r2SCAN predicts that BaAg₂Sn₂ [P4/nmm, No. 129] has an energy above the ground-state hull of 26 meV atom⁻¹, an atomization energy per atom of 3.27 eV per atom, a N(EF) of 0.46 per eV per atom, a Sommerfeld constant without mass enhancement of 5.45 mJ/(mol K²), a ρ of 7.30 g cm⁻³ and a formation enthalpy with spin-orbit coupling of -0.406 eV per atom. Measurements on BaAg2Sn2 (ThCr2Si2 type, I4/mmm) find a density of 7.47 g/cm³ (X-ray density, X-ray diffraction).

r2SCAN predicts that BiO₂ [R3m, No. 160] has an energy above the ground-state hull of 124 meV atom⁻¹, an atomization energy per atom of 3.63 eV per atom, a N(EF) of 0.15 per eV per atom, a Sommerfeld constant without mass enhancement of 0.42 ×10⁻⁴ k_B/K per atom, a ρ of 9.52 g cm⁻³ and a formation enthalpy with spin-orbit coupling of -0.811 eV per atom.

r2SCAN gives LaCu₂GaP [I4mm, No. 107] an energy above the ground-state hull of 97 meV atom⁻¹, an atomization energy per atom of 4.29 eV per atom, a N(EF) of 0.27 per eV per atom, a Sommerfeld constant without mass enhancement of 3.20 mJ/(mol K²) and a ρ of 7.05 g cm⁻³.

r2SCAN predicts that GdAu [Cmcm, No. 63] has an energy above the ground-state hull of 0.0 meV atom⁻¹, an atomization energy per atom of 4.61 eV per atom, a N(EF) of 0.62 per eV per atom, a Sommerfeld constant without mass enhancement of 2.92 mJ/(mol K²), a ρ of 12.02 g cm⁻³ and a formation enthalpy with spin-orbit coupling of -0.917 eV per atom.